Computed values

Task: estimate the r²SCAN result for calcium nitride fluoride (Ca₂NF) (space group I4₁/amd, no. 141).
Answer: r2SCAN high-frequency relative permittivity 4.21

Task: estimate the r²SCAN result for Si₃P₂H₆ (space group I2₁3, no. 199).
Answer: r2SCAN high-frequency relative permittivity 2.80

Q: What does r²SCAN give for Cu2ZnSiSeS3 (space group Pc)?
A: The r2SCAN high-frequency relative permittivity is 7.08.

Task: estimate the r²SCAN result for MgPdUO₆ (space group P312, no. 149).
Answer: r2SCAN high-frequency relative permittivity 6.10